YPd2In (P6_3/mmc, no. 194) by r²SCAN → elastic constant C11 165 GPa, elastic constant C12 95.6 GPa, elastic constant C13 80.0 GPa, elastic constant C33 146 GPa, elastic constant C44 32.3 GPa
Ni(SO4)2 (C2/m, no. 12) by r2SCAN+U+rVV10 and PBEsol+U → static ε_r 12.5
MgCd3Te4 (Amm2), (100) surface, ending in Cd2Te2 over MgCdTe2, from the bulk band edges by HSE06 → surface ionization energy 5.92 eV
amorphous Hf70Zr19Nb11 oxide by r2SCAN+rVV10 (remark: a learned potential made the glass) → harmonic c_V at 500 K 0.366 J/g·K, harmonic c_V at 600 K 0.379 J/g·K
MoRu7 (P-6m2, no. 187), nitrogen interstitial (N_i) by r²SCAN → N–host binding energy for a single guest atom -1.09 eV, change in cell volume induced by one extra nitrogen atom 7.6 Å³, change in total cell magnetisation on addition of one nitrogen atom 0.00 Bohr magnetons
LiCaP (P-6m2) by r²SCAN → E_f -1.04 eV per atom
NiTeS2 (R-3m, no. 166) by r²SCAN → mean Ni Bader volume 9.8 Å³, mean Te Bader volume 28.5 Å³, mean S Bader volume 20.7 Å³
La4Sc4SeS (C2/m) by HISS+SOC → calculated bandgap 0.00 eV